formula & symmetry & functional & remark & result & measured \\
\hline
CaPtGeO₆ & P3̄1c & r2SCAN meta-GGA & - & Neel temperature 377 K; mean field temperature 699 K; Curie Weiss temperature 687 K; magnon bandwidth 270 meV & - \\
Ba₃SrRu₂O₉ & P3̄m1 & r2SCAN meta-GGA & - & Neel temperature 182 K; mean field temperature 357 K; Curie Weiss temperature -520 K; magnon bandwidth 60 meV; fastest magnon speed 28 km/s; slowest magnon speed 21 km/s & - \\
NaFeI₄ & I4̄ & r2SCAN+U+rVV10 & - & Neel temperature 9.1 K; mean field temperature 18 K; Curie Weiss temperature -47 K; magnon bandwidth 3.4 meV; fastest magnon speed 2.9 km/s; slowest magnon speed 0.56 km/s & - \\
Mg3Ni3PtO8 & R-3m & r2SCAN+U & - & Neel temperature 15 K; mean field temperature 33 K; Curie Weiss temperature 18 K; magnon bandwidth 16 meV; fastest magnon speed 1.4 km/s; slowest magnon speed 0.30 km/s & - \\
monoclinic V₂O₃ & - & r2SCAN meta-GGA & - & Neel temperature 277 K; mean field temperature 447 K; magnon bandwidth 173 meV; fastest magnon speed 27 km/s & Néel temperature 150 K (monoclinic, approximate, first-order, coincides with insulator-metal and structural transition) \\
BaCuO₂ & P6₃/mmc & r2SCAN+U & - & Neel temperature 16 K; mean field temperature 23 K; Curie Weiss temperature 18 K; magnon bandwidth 28 meV; fastest magnon speed 3.4 km/s; slowest magnon speed 1.4 km/s & - \\
TiFeAl₅ & P4/mmm & r2SCAN meta-GGA & The state that began with all its spins parallel has moments of quite other sizes, and lies 59 meV per spin above this order in r2SCAN, which is far less than in the model. So its spins don't follow the model, and none of these values can be relied on & Neel temperature 468 K; mean field temperature 598 K; Curie Weiss temperature -293 K; magnon bandwidth 330 meV; fastest magnon speed 140 km/s; slowest magnon speed 110 km/s & - \\
CrB₂O₄ & C2/c & r2SCAN+U & - & Neel temperature 36 K; mean field temperature 244 K; Curie Weiss temperature -241 K; magnon bandwidth 32 meV; fastest magnon speed 10 km/s; slowest magnon speed 0.89 km/s & - \\
Cs₄Ni₃F₁₀ & Cmce & r2SCAN+U & - & Neel temperature 16 K; mean field temperature 82 K; Curie Weiss temperature -41 K; magnon bandwidth 24 meV; fastest magnon speed 3.7 km/s & Néel temperature 15 K \\
Tl₂MnF₄ & I4/mmm & r2SCAN+U & - & Neel temperature 29 K; mean field temperature 72 K; Curie Weiss temperature -76 K; magnon bandwidth 7.4 meV; fastest magnon speed 3.3 km/s & - \\
RbMgMnBr₅ & C2/c & r2SCAN+U+rVV10 & - & Neel temperature 2.6 K; mean field temperature 3.4 K; Curie Weiss temperature -3.4 K; magnon bandwidth 0.35 meV; fastest magnon speed 0.27 km/s; slowest magnon speed 0.14 km/s & - \\
YFe₂SiB & I4mm & r2SCAN meta-GGA & - & Neel temperature 329 K; mean field temperature 403 K; magnon bandwidth 244 meV & - \\
Sc3Co & P212121 & r2SCAN meta-GGA & - & Neel temperature 34 K; mean field temperature 40 K; Curie Weiss temperature -17 K; magnon bandwidth 69 meV & - \\
GdVO₄ & I4₁/amd & r2SCAN meta-GGA & - & Neel temperature 3.4 K; mean field temperature 5.0 K; Curie Weiss temperature -4.7 K; magnon bandwidth 0.40 meV; fastest magnon speed 0.14 km/s; slowest magnon speed 0.11 km/s & Néel temperature 2.5 K (zircon, magnetic measurements) \\